DFT results

We ran r²SCAN on CaCoSi3 [I4mm] and found that its cell volume (Z = 2) is 157.0 Å³.
When Na2PaSnTe4 [P2/m] is calculated with r2SCAN+rVV10, the cell volume (Z = 1) is 257.1 Å³.
We ran PET-OMat-S (machine-learned potential) on stishovite (silica) and found that its cell volume is 48.30 Å³ and its number of atoms in the cell is 6.
When Mg2Au4Se5S3 [P1] is calculated with PBEsol0, the cell volume is 286.2 Å³ and the number of formula units Z is 1.
When Cu2SiP2 [I-42d] is calculated with PET-OMAD-S (machine-learned potential), the cell volume (Z = 4) is 307.5 Å³.
We ran r²SCAN on PbSnV2O8 [C2/m] and found that its cell volume (24 atoms) is 362.9 Å³ and its volume per atom is 15.12 Å³.
When Sc2InN3 [I4/mmm] is calculated with GGA-PBE, the cell volume (Z = 2) is 143.7 Å³.
We ran r2SCAN+rVV10 on ZrIBr2 [Pmmn] and found that its cell volume is 542.7 Å³ and its number of atoms in the cell is 16.
When Mg3NbIr4 [I4_1/amd] is calculated with GGA-PBEsol, the cell volume (Z = 4) is 476.7 Å³.
We ran PET-MAD-S 1.6 (machine-learned potential) on zinc-blende GaN [F-43m] and found that its cell volume (Z = 4) is 90.97 Å³ and its volume per atom is 11.37 Å³.
When Fe2WMoO8 [P2] is calculated with PET-OMat-S (machine-learned potential), the cell volume is 140.4 Å³, the number of atoms in the cell is 12 and the volume per atom is 11.70 Å³.
We ran LAK on Ir2Ag2AlAs [P4mm] and found that its cell volume (Z = 1) is 108.0 Å³ and its volume per atom is 17.99 Å³.
We ran HSE on Ag3BiI6 [P312] and found that its cell volume is 406.8 Å³ and its number of atoms in the cell is 10.
When TmCuB5O10 [Ibam] is calculated with r2SCAN+U, the cell volume is 658.2 Å³ and the number of atoms in the cell is 68.
We ran r²SCAN on BaZnGe [P6_3/mmc] and found that its cell volume is 165.6 Å³ and its number of atoms in the cell is 6.
We ran r2SCAN+U on CeCoPa2O8 [I4/mmm] and found that its cell volume is 301.7 Å³ and its number of atoms in the cell is 24.
We ran PET-MAD-S 1.6 (machine-learned potential) on stannite copper cadmium germanium selenide [I-42m] and found that its cell volume (Z = 2) is 370.4 Å³.
We ran r²SCAN on RbKPdCl4 [Pmmm] and found that its cell volume is 216.8 Å³ and its number of atoms in the cell is 7.
When Li2BaSnS4 [I-42m] is calculated with r²SCAN, the cell volume (16 atoms) is 383.7 Å³ and the volume per atom is 23.98 Å³.
When Ca2PN3 [Cmc2_1] is calculated with r²SCAN, the cell volume is 330.0 Å³ and the number of formula units Z is 4.
We ran vdW-DF3-opt1 on RbK4AgSb2 [R-3m] and found that its cell volume (hexagonal axes, 24 atoms) is 866.8 Å³ and its volume per atom is 36.12 Å³.
We ran GGA-PBEsol on Pb4S3Te [Cm] and found that its cell volume is 534.3 Å³, its number of formula units Z is 2 and its volume per atom is 33.39 Å³.
When LiCdBO3 [P-6] is calculated with HSE, the cell volume (Z = 3) is 196.0 Å³.
When TaMo2 [Fmmm] is calculated with PET-OMat-S (machine-learned potential), the cell volume is 198.3 Å³, the number of atoms in the cell is 12 and the volume per atom is 16.53 Å³.